Crystal, Space group, Case, Method, Remark, Result
MgHgZn2S4, I-42m, "substitutional Pm on the Hg site, in the growth environment that most promotes this defect", r2SCAN with HSE06 band edges, further charges may be stable, formation energy with Fermi level in mid gap 1.33 eV
TaWPt6, P-6m2, -, DFT-PBEsol, -, phonon-limited resistivity at 300 K 25.3 μΩ cm
YPd5Ga7, Imm2, -, DFT-r2SCAN, -, mean Bader charge (Y) 1.75 e; mean Bader charge (Pd) -0.69 e; mean Bader charge (Ga) 0.24 e
amorphous Ta0.5Si0.2N0.3, -, -, DFT-r2SCAN, a learned potential made the glass; this method failed its lab check, total thermal conductivity (100 K) 1.23 W/(m K); total thermal conductivity (150 K) 1.75 W/(m K); total thermal conductivity (200 K) 2.26 W/(m K); total thermal conductivity (250 K) 2.75 W/(m K); total thermal conductivity (400 K) 4.20 W/(m K); total thermal conductivity (500 K) 5.17 W/(m K)
Y2B3C, Imm2, -, vdW-DF-cx, doubtful: it includes the strain energy of another functional's geometry, formation energy -0.62 eV per atom
KTi2F6, Fm-3m, -, DFT-r2SCAN, -, width of the clear window above the lowest plasmon 5.40 eV; width of the hyperbolic range of photon energy 0.00 eV; chroma C* 14; lightness L* 2; redness a* 10; yellowness b* -10
PbPaF6, Fm-3m, -, DFT-r2SCAN, -, mean Bader charge (Pb) 1.68 e; mean Bader charge (Pa) 2.92 e; mean Bader charge (F) -0.77 e
Ag2S, P212121, (110) facet, DFT-r2SCAN, -, surface energy 0.37 J/m²
Sr2Si2O5(OH)2·H2O, Fdd2, -, DFT-r2SCAN, -, mean on site force constant (Sr) 124 N/m; mean on site force constant (H) 209 N/m; mean on site force constant (Si) 753 N/m; mean on site force constant (O) 346 N/m
LaCu3Cr4O12, Im-3, -, r2SCAN+U, -, Young's modulus 313 GPa; Poisson ratio 0.27; density 6.18 g/cm³; hydrostatic bulk modulus 223 GPa; universal anisotropy index 0.04; bulk over shear modulus 1.81
ε-Bi2O3, Pccn, "O vacancy, site 4c at 0.25 0.25 0.49", r2SCAN with HSE06 band edges, further charges may be stable, transition level above valence band (+2/0) 2.49 eV; transition level below conduction band (+2/0) 0.78 eV; transition level above valence band (0/-2) 3.15 eV; transition level below conduction band (0/-2) 0.12 eV
Zn3GaFeO6, R3m, -, DFT-PBEsol, -, formation energy -1.49 eV per atom
Ga3AlN2Sb2, Pm, -, PET-OMat-S (machine-learned potential), -, lowest optical phonon at the zone centre (negative if imaginary) 61.53 cm⁻¹
PbTaS2, P63/mmc, "(10-10) surface, ending in Ta over Pb2S4", DFT-r2SCAN, -, work function 4.11 eV
Na2NiF5, C2/c, -, r2SCAN+U, -, "rms displacement at 298 K (F, a) 0.147 Å; rms displacement at 298 K (F, b) 0.141 Å; rms displacement at 298 K (F, c) 0.146 Å"
Ta3Ir4Ga, Pmmm, -, DFT-r2SCAN, -, colour CIELAB (L*) 76; colour CIELAB (a*) 0.00; colour CIELAB (b*) -3; colour CIELAB (C*) 3
Lu2O3, R-3c, electrons, r2SCAN + spin-orbit coupling, -, Seebeck coefficient at 900 K (doping 1e+18 per cm³) -526 μV/K; Seebeck coefficient at 900 K (doping 1e+19 per cm³) -330 μV/K; Seebeck coefficient at 900 K (doping 1e+20 per cm³) -150 μV/K
a-Mg0.7In0.3O1.15/4H-SiC interface, -, -, dielectric-dependent PBE0, a learned potential made the glass, calculated insulator gap 4.047 eV
Mo6SbS8, R-3, -, DFT-r2SCAN, -, permittivity at 633 nm (ε1) 16; permittivity at 633 nm (ε2) 10
La2Y2Ge2N, I4/mmm, -, DFT-r2SCAN, -, bulk over shear modulus 1.64; longitudinal sound speed 4.96 km/s; transverse sound speed 2.87 km/s; mean sound speed 3.19 km/s; Debye temperature 325 K; minimum lattice thermal conductivity 0.70 W/(m K)
Ca7SiN6, Pbcn, -, DFT-r2SCAN, -, electron density of states mass 0.46 m_e; effective density of conduction states at 300 K 7.8e+18 per cm³; distance to the next conduction band 0.40 eV; hole mass 3.4 m_e; hole density of states mass 4.0 m_e; effective density of valence states at 300 K 2e+20 per cm³
GaP, -, substitutional Mg on the Ga site paired with substitutional Mg on the Ga site, DFT-HSE06, shallow levels aren't counted, highest stable charge -1 e; lowest stable charge -2 e
Mg3MnI8, R-3m, -, DFT-HSE06, -, calculated layer band gap 3.99 eV
CaMnCoC2, I-4m2, -, r2SCAN + spin-orbit coupling, -, magnetic anisotropy constant 0.75 MJ/m³; magnetic anisotropy energy 0.28 meV per magnetic atom